DFT results

Formula; Space group; Method; Result
tetragonal Ag₂FeF₆; P4₂/mnm; r2SCAN+U; "average QTAIM atomic volume of Ag 17.4 Å³; average QTAIM atomic volume of Fe 7.2 Å³; average QTAIM atomic volume of F 14.2 Å³"
C8H12CdCl2N6O6; P-1; r2SCAN+rVV10; "average QTAIM atomic volume of Cd 15.2 Å³; average QTAIM atomic volume of C 7.2 Å³; average QTAIM atomic volume of O 16.4 Å³; average QTAIM atomic volume of N 13.1 Å³; average QTAIM atomic volume of H 4.2 Å³; average QTAIM atomic volume of Cl 31.6 Å³"
LaAu9Ga3; C2/m; r2SCAN; "average QTAIM atomic volume of La 20.7 Å³; average QTAIM atomic volume of Au 20.2 Å³; average QTAIM atomic volume of Ga 12.6 Å³"
monoclinic AlTe₂; C2/m; r2SCAN+rVV10; "average QTAIM atomic volume of Al 8.7 Å³; average QTAIM atomic volume of Te 41.4 Å³"
cubic Sc₆Mg₂CO; Fm-3m; r2SCAN; "average QTAIM atomic volume of Sc 16.0 Å³; average QTAIM atomic volume of Mg 29.6 Å³; average QTAIM atomic volume of C 19.3 Å³; average QTAIM atomic volume of O 13.5 Å³"
orthorhombic C₂H₈Cl₂MnN₄O₂; Iba2; r2SCAN+rVV10; "average QTAIM atomic volume of Mn 10.7 Å³; average QTAIM atomic volume of C 3.8 Å³; average QTAIM atomic volume of O 14.6 Å³; average QTAIM atomic volume of N 16.3 Å³; average QTAIM atomic volume of H 3.0 Å³; average QTAIM atomic volume of Cl 30.2 Å³"
MgMn5Ti(PO4)6; P1; r2SCAN+U; "average QTAIM atomic volume of Mg 5.0 Å³; average QTAIM atomic volume of Mn 10.1 Å³; average QTAIM atomic volume of Ti 6.7 Å³; average QTAIM atomic volume of P 2.8 Å³; average QTAIM atomic volume of O 15.5 Å³"
monoclinic K₂TeSe₄; C2/m; r2SCAN+rVV10; "average QTAIM atomic volume of K 21.1 Å³; average QTAIM atomic volume of Te 33.9 Å³; average QTAIM atomic volume of Se 32.8 Å³"
La2Y3Sn4; P21/c; r2SCAN; "average QTAIM atomic volume of La 26.0 Å³; average QTAIM atomic volume of Y 18.2 Å³; average QTAIM atomic volume of Sn 41.2 Å³"
monoclinic BiTiBO₅; C2/c; r2SCAN; "average QTAIM atomic volume of Bi 16.7 Å³; average QTAIM atomic volume of Ti 6.8 Å³; average QTAIM atomic volume of B 1.3 Å³; average QTAIM atomic volume of O 12.3 Å³"
orthorhombic Sr₄AlSn₃; Pmm2; r2SCAN; "average QTAIM atomic volume of Sr 22.9 Å³; average QTAIM atomic volume of Al 39.7 Å³; average QTAIM atomic volume of Sn 48.3 Å³"
cubic LaYAgAl; F-43m; r2SCAN; "average QTAIM atomic volume of La 24.5 Å³; average QTAIM atomic volume of Y 18.6 Å³; average QTAIM atomic volume of Ag 29.3 Å³; average QTAIM atomic volume of Al 32.8 Å³"
tetragonal SrPdBi₂; P4/nmm; r2SCAN+rVV10; "average QTAIM atomic volume of Sr 19.6 Å³; average QTAIM atomic volume of Pd 22.0 Å³; average QTAIM atomic volume of Bi 35.5 Å³"
orthorhombic ScZr; Pnma; r2SCAN; "average QTAIM atomic volume of Sc 14.8 Å³; average QTAIM atomic volume of Zr 33.0 Å³"
monoclinic ordered Ba₂.₅Sr₀.₅Au₂; C2/m; r2SCAN; "average QTAIM atomic volume of Ba 44.5 Å³; average QTAIM atomic volume of Sr 21.9 Å³; average QTAIM atomic volume of Au 47.0 Å³"
monoclinic Ca₃Ag(CO₃)₄; C2; r2SCAN; "average QTAIM atomic volume of Ag 18.6 Å³; average QTAIM atomic volume of Ca 12.1 Å³; average QTAIM atomic volume of C 3.2 Å³; average QTAIM atomic volume of O 15.4 Å³"
monoclinic Sr₃Sn₂VO₉; C2/m; r2SCAN+U; "average QTAIM atomic volume of Sr 16.2 Å³; average QTAIM atomic volume of Sn 9.2 Å³; average QTAIM atomic volume of V 6.8 Å³; average QTAIM atomic volume of O 13.1 Å³"
Nb4Ni2N; Fd-3m; r2SCAN; "average QTAIM atomic volume of Nb 14.7 Å³; average QTAIM atomic volume of Ni 14.2 Å³; average QTAIM atomic volume of N 9.9 Å³"
orthorhombic ScZnInSn; Pmmm; r2SCAN; "average QTAIM atomic volume of Sc 12.5 Å³; average QTAIM atomic volume of Zn 18.9 Å³; average QTAIM atomic volume of In 24.1 Å³; average QTAIM atomic volume of Sn 27.3 Å³"
tetragonal Zr₄RhAg; P4/mmm; r2SCAN; "average QTAIM atomic volume of Zr 18.7 Å³; average QTAIM atomic volume of Rh 23.2 Å³; average QTAIM atomic volume of Ag 24.2 Å³"
orthorhombic Ti₃MoMn; Cmcm; r2SCAN; "average QTAIM atomic volume of Ti 12.5 Å³; average QTAIM atomic volume of Mo 23.7 Å³; average QTAIM atomic volume of Mn 18.1 Å³"
RbCdSbI6; P312; r2SCAN+rVV10; "average QTAIM atomic volume of Rb 30.3 Å³; average QTAIM atomic volume of Cd 18.7 Å³; average QTAIM atomic volume of Sb 23.3 Å³; average QTAIM atomic volume of I 52.9 Å³"
triclinic C₁₄H₄N₄F₆; P-1; r2SCAN+rVV10; "average QTAIM atomic volume of C 8.0 Å³; average QTAIM atomic volume of H 5.8 Å³; average QTAIM atomic volume of N 15.9 Å³; average QTAIM atomic volume of F 15.2 Å³"
Ge2Br3F; C2/m; r2SCAN+rVV10; "average QTAIM atomic volume of Ge 19.8 Å³; average QTAIM atomic volume of Br 36.3 Å³; average QTAIM atomic volume of F 14.9 Å³"
triclinic Ag₂(O₂)F₃; P-1; r2SCAN; "average QTAIM atomic volume of Ag 16.6 Å³; average QTAIM atomic volume of O 11.8 Å³; average QTAIM atomic volume of F 13.5 Å³"
triclinic CuVP₂S₆; P1; r2SCAN+rVV10; "average QTAIM atomic volume of Cu 14.8 Å³; average QTAIM atomic volume of V 10.3 Å³; average QTAIM atomic volume of P 11.1 Å³; average QTAIM atomic volume of S 25.3 Å³"
trigonal Mg₂SnF₆; P-31m; r2SCAN; "average QTAIM atomic volume of Mg 4.5 Å³; average QTAIM atomic volume of Sn 20.0 Å³; average QTAIM atomic volume of F 15.5 Å³"
TeOF2; P21; r2SCAN+rVV10; "average QTAIM atomic volume of Te 15.9 Å³; average QTAIM atomic volume of O 14.0 Å³; average QTAIM atomic volume of F 14.3 Å³"
triclinic NbV₂Mo₆; P-1; r2SCAN; "average QTAIM atomic volume of Nb 15.3 Å³; average QTAIM atomic volume of V 11.8 Å³; average QTAIM atomic volume of Mo 16.5 Å³"
cubic Rb₂BiPuO₆; Fm-3m; r2SCAN+U; "average QTAIM atomic volume of Rb 22.6 Å³; average QTAIM atomic volume of Bi 16.9 Å³; average QTAIM atomic volume of Pu 13.1 Å³; average QTAIM atomic volume of O 14.7 Å³"
cubic DyBe₁₃; Fm-3c; r2SCAN; "average QTAIM atomic volume of Dy 15.7 Å³; average QTAIM atomic volume of Be 8.9 Å³"
tetragonal Nb₂Pd₉Pt; P4/mmm; r2SCAN; "average QTAIM atomic volume of Nb 12.6 Å³; average QTAIM atomic volume of Pd 15.5 Å³; average QTAIM atomic volume of Pt 17.9 Å³"